DFT (r2SCAN) run on Ti3CoRh2 (P4/mmm) finished: distance to the convex hull = 10 meV/atom, cohesive energy = 5.61 eV atom⁻¹, DOS at E_F = 0.90 per eV per atom, bare Sommerfeld coefficient = 12.72 mJ/(mol K²), crystallographic density D_x = 7.90 g/cm³
DFT (r2SCAN) run on VMnSb (F-43m) finished: distance to the convex hull = 69 meV/atom, cohesive energy = 3.68 eV atom⁻¹, DOS at E_F = 0.43 per eV per atom, bare Sommerfeld coefficient = 3.03 mJ/(mol K²), crystallographic density D_x = 6.69 g/cm³, formation energy per atom including spin-orbit coupling = -0.193 eV atom⁻¹
DFT (r2SCAN) run on V2CoPt2 intermetallic (C2/m) finished: distance to the convex hull = 116 meV/atom, cohesive energy = 5.51 eV atom⁻¹, DOS at E_F = 0.68 per eV per atom, bare Sommerfeld coefficient = 7.95 mJ/(mol K²), crystallographic density D_x = 13.33 g/cm³, formation energy per atom including spin-orbit coupling = -0.424 eV atom⁻¹
DFT (r2SCAN) run on lanthanum hafnium nitride La3Hf2N6 (I4/mmm) finished: distance to the convex hull = 81 meV/atom, cohesive energy = 6.44 eV atom⁻¹, DOS at E_F = 0.24 per eV per atom, bare Sommerfeld coefficient = 6.3 mJ/(mol K²), crystallographic density D_x = 8.09 g/cm³, formation energy per atom including spin-orbit coupling = -1.605 eV atom⁻¹
r2SCAN+rVV10 run on glassy Ge37Sb24S39 (remark: a learned potential made the glass) finished: S_vib(300 K) = 4.33 k_B per atom, E_ZPE = 32.5 meV/atom
r2SCAN+rVV10 run on glassy 52SnO2–48ZnO (mol%) (remark: a learned potential made the glass) finished: S_vib(300 K) = 2.56 k_B per atom, E_ZPE = 64.2 meV/atom
DFT (r2SCAN) run on CaLa2SiN (P4/mmm) finished: distance to the convex hull = 45 meV/atom, cohesive energy = 4.83 eV atom⁻¹, DOS at E_F = 0.43 per eV per atom, bare Sommerfeld coefficient = 5.05 mJ/(mol K²), crystallographic density D_x = 4.95 g/cm³
PBEsol+DMFT run on NiSe (R-3m) finished: electronic heat capacity coefficient = 4.650 mJ/(mol K²)
DFT (r2SCAN) run on zirconium nickel phosphide ZrNi4P2 (P42/mnm) finished: lattice vibrational entropy at 50 K = 9.1 J/(mol K), lattice vibrational entropy at 100 K = 44.8 J/(mol K), lattice vibrational entropy at 200 K = 122.5 J/(mol K), lattice vibrational entropy at 298 K = 181.3 J/(mol K), lattice vibrational entropy at 600 K = 296.1 J/(mol K), lattice vibrational entropy at 1000 K = 383.6 J/(mol K)
r2SCAN+rVV10 run on TaTe2 (P63/mmc) finished: distance to the convex hull = 27 meV/atom, DOS at E_F = 0.54 per eV per atom, bare Sommerfeld coefficient = 3.81 mJ/(mol K²), crystallographic density D_x = 8.86 g/cm³, formation energy per atom including spin-orbit coupling = -0.397 eV atom⁻¹; vs expt.: TaTe2 (phase not stated): density 9.4 g/cm³ (monoclinic)
PET-MAD, harmonic, on a structure that the potential relaxed and DFT didn't run on AgAsSe3 (Cmce) finished: upper-to-lower edge frequency ratio of the lowest phonon band gap (machine-learning potential, 1 if no gap) = 1.24, zero-point energy from a machine-learned potential = 22.7 meV/atom, MLIP vibrational entropy S_vib at 298 K = 226.5 J/(mol K)
DFT (r2SCAN) run on CsSbO2 (C2/c) finished: lowest optical-branch frequency at the BZ center (negative for an imaginary mode) = 48.65 cm-1, direction-averaged CLTE at 300 K = 28.43 ppm/°C, average Grüneisen parameter at 300 K = 1.167, heat capacity at 300 K under constant pressure = 87.32 J/(mol K), absolute entropy at 298.15 K = 131.80 J/(mol K)